Ca4MgF10 in No. 87, conduction-band electrons / HSE06+SOC / max. power factor/τ (T = 300 K) 3.1 ×10¹⁰ W/(m K² s) / max. power factor/τ (T = 600 K) 8.7 ×10¹⁰ W/(m K² s) / max. power factor/τ (T = 900 K) 15 ×10¹⁰ W/(m K² s)
Zn4STe3 in P3m1 / PET-OMat-S (machine-learned potential) / Hill shear modulus 21.76 GPa / modulus of elasticity (Hill average) 56.32 GPa / elastic stiffness coefficient c11 75.27 GPa / elastic stiffness coefficient c12 35.39 GPa / elastic stiffness coefficient c13 23.10 GPa / elastic stiffness coefficient c33 97.09 GPa
YTiIr2Al in No. 119 / r2SCAN+rVV10 / density of electronic states g(E) within roughly 0.2 eV on either side of the Fermi level 0.686 states/eV per atom
Ba3Sb2 in P-3m1 / r2SCAN+rVV10 / largest phonon frequency in the Brillouin zone 138 1/cm / ω_LO,max at Γ 138 1/cm / phonon band centre 78 1/cm / equivalent Debye temperature for the first phonon frequency moment 149 K / largest phonon band gap 0 1/cm / vibrational energy at 0 K 14.5 meV atom⁻¹
Rb2MgCl2Br2 in I4/mmm / DFT (LDA) / enthalpy of formation -2.08 eV per atom
C10H8BrS8 in No. 15 / r2SCAN+rVV10 / atomic volume 13.9 Å³/atom
HfSnSe4 in No. 12 / r2SCAN+rVV10 / real dielectric function ε_1(633 nm) 8.9 / imaginary part of the relative permittivity at 633 nm 9.0
NbF4 in No. 139 / r2SCAN+rVV10 / largest phonon frequency in the Brillouin zone 760 1/cm / ω_LO,max at Γ 760 1/cm / phonon band centre 285 1/cm / equivalent Debye temperature for the first phonon frequency moment 546 K / largest phonon band gap 157 1/cm / vibrational energy at 0 K 53.0 meV atom⁻¹
CaIn2TiO6 in No. 146, temp. 300 K / DFT-r2SCAN / third-order anharmonic force in classically sampled thermal configurations as a percent of the harmonic force 16 / 100 × τ_4ph⁻¹/τ_total⁻¹ for heat-carrying modes 5 / percentage of κ_lat carried by phonon coherences 5
Ti2Pt9Sb in No. 123 / DFT-r2SCAN / Bader partial charge averaged over Ti sites 1.71 e / Bader partial charge averaged over Pt sites -0.48 e / Bader partial charge averaged over Sb sites 0.90 e
luzonite-type InGa3P4 in No. 215, conduction-band electrons / r2SCAN+SOC / thermopower at 900 K for a doping level of 1e+18 cm⁻³ -597 uV/K / thermopower at 900 K for a doping level of 1e+19 cm⁻³ -408 uV/K / thermopower at 900 K for a doping level of 1e+20 cm⁻³ -259 uV/K / thermopower at 900 K for a doping level of 1e+21 cm⁻³ -139 uV/K
TiNb2C3 in No. 12 / DFT-r2SCAN / reflectance dip wavelength 530 nm / dip reflectance 34 %
Ra4Al2O7 in P21/c / DFT-r2SCAN / calculated density 7.46 g/cm3 / formation energy with respect to competing phases 6 meV atom⁻¹ / atomization energy per atom 5.51 eV per atom
LuP3O9 in No. 9 / DFT-r2SCAN (remark: signs depend on the cell's orientation) / electro-optic tensor element r51 0.17 pm/V / electro-optic tensor element r53 0.17 pm/V / electro-optic tensor element r62 0.14 pm/V / electro-optic tensor element r31 0.06 pm/V
CsHgAlF6 in No. 74 / DFT-r2SCAN / F 2p electron count per atom (filled states) 5.7 / VBM-referenced center of mass of the occupied F 2p partial DOS -2.62 eV
Cu4Zr7S16 in No. 160, Cu(Zr), crystallographic site 9b, atomic coordinates (0.17, 0.83, 0.89) / r2SCAN with HSE06 band edges (remark: further charges may be stable) / emission linewidth at 300 K for hole capture by the -2 charge state 0.28 eV
CaMn5Cl12 in C2/m / r2SCAN+U+rVV10 / in-plane hole effective mass 3.2 m_e / density-of-states mass m_d* for holes 6.4 m_e / effective valence band density of states (300 K) 4.1e+20 cm^-3 / energy offset ΔE to the next same-spin valence band 0.00 eV / energy offset to the valence-band maximum of the other spin channel 0.02 eV
MgZnSe2 in No. 115, Zn(Se) / r2SCAN+rVV10 with HSE06 band edges (remark: further charges may be stable) / (0/-) charge transition level above the VBM 2.75 eV / (0/-) charge transition level below the CBM 0.19 eV
MgCd4Se5 in No. 82, Al(Mg), at the allowed chemical potentials that minimize its formation energy / r2SCAN+rVV10 with HSE06 band edges / midgap formation energy -0.68 eV
Y2Pd3ZnSi4 in P-4m2 / DFT-r2SCAN / C11 198 GPa / C12 73.1 GPa / C13 119 GPa / C33 178 GPa / C44 50.7 GPa / C66 45.2 GPa
CuSc2O in No. 160, biaxially strained by -1.5% in the (0001) plane / DFT-r2SCAN / atomic volume 14.3 Å³/atom
Pt2Pd2Zn in No. 12 / DFT-r2SCAN / density of electronic states g(E) within roughly 0.4 eV on either side of the Fermi level 0.912 states/eV per atom
Cs3SbS4·H2O in P21/c / r2SCAN+rVV10 / C44 11.6 GPa / C55 7.1 GPa / C66 7.6 GPa / C15 -0.8 GPa / C25 -1.0 GPa / C35 -0.6 GPa
KAgSO4 in No. 159 / r2SCAN shifted to the HSE06 gap / direct-transition absorption onset at α = 1 × 10⁴ cm⁻¹ 5.32 eV / calculated offset of the absorption onset above the band gap 0.91 eV / direct-transition absorption onset at α = 10 × 10⁴ cm⁻¹ 6.48 eV / linear absorption coefficient (direct transitions, 589 nm) 0.00 per μm / photovoltaic efficiency limit of a 0.5 μm film from direct optical transitions 0.0 %